With DFT-PBE, we obtain for orthorhombic B3F12Rb2Tl (No. 44) a unit cell volume of 655.9 Å³, a number of formula units Z of 2 and a volume per atom of 18.22 Å³.

With DFT-r2SCAN, we obtain for 2H-indium(III) arsenide a unit cell volume of 114.0 Å³ and a number of formula units Z of 2.

Calculations on hexagonal CuSeTl (No. 194) with DFT (LDA) yield a unit cell volume of 130.3 Å³ and a number of atoms in the cell of 6.

With CHGNet 0.3.0 (machine-learned potential), we obtain for trigonal MnNi2O3 (No. 164) a unit cell volume of 60.40 Å³, a number of atoms in the cell of 6 and a volume per atom of 10.07 Å³.

With DFT-r2SCAN, we obtain for LaYCu4 (Immm) a unit cell volume (Z = 2) of 232.7 Å³.

With rev-vdW-DF2, we obtain for rammelsbergite (nickel diarsenide) a unit cell volume of 100.8 Å³, a number of formula units Z of 2 and a volume per atom of 16.80 Å³.

Calculations on GeSi2C2Sn (I-4m2) with PET-MAD-S 1.6 (machine-learned potential) yield a unit cell volume of 183.3 Å³ and a number of formula units Z of 2.

Calculations on monoclinic Mn2O4V (No. 8) with r²SCAN+U yield a unit cell volume (28 atoms) of 313.9 Å³.

With r²SCAN+rVV10, we obtain for rhombohedral GeSe3Te4Y8 (No. 166) a unit cell volume (hexagonal axes) of 1274 Å³ and a number of formula units Z of 3.

Calculations on triclinic C19H14ClCuN3O (No. 2) with r²SCAN+rVV10 yield a unit cell volume of 812.0 Å³ and a number of formula units Z of 2.

Calculations on triclinic B6O18Sr3TiZr2 (No. 2) with DFT-r2SCAN yield a unit cell volume of 357.6 Å³ and a number of atoms in the cell of 30.

With DFT (LDA), we obtain for cubic Cr3Te (No. 225) a unit cell volume (Z = 4) of 206.3 Å³ and a volume per atom of 12.90 Å³.